Simulation summary

FeSi-type TcSi by DFT (r2SCAN) -> maximum phonon energy 55 meV
BaSn<sub>5</sub> [P6/mmm, No. 191] by PBEsol + SOC -> maximum phonon energy 17 meV
Ca<sub>2</sub>SnGe<sub>2</sub> [P4/mbm, No. 127] by DFT (r2SCAN) -> maximum phonon energy 29 meV
TiOsP [P-62m, No. 189] by PBEsol + SOC -> maximum phonon energy 56 meV
LaPtAgAl<sub>2</sub> [P4/nmm, No. 129] by DFT (r2SCAN) -> maximum phonon energy 38 meV
tetragonal Mo5Si3 [I4/mcm] by DFT (r2SCAN) -> maximum phonon energy 60 meV
HfCu<sub>2</sub>P<sub>2</sub> [P-3m1, No. 164] by PBEsol + SOC -> maximum phonon energy 49 meV
LuAgSn [P-62m] by DFT (r2SCAN) -> maximum phonon energy 23 meV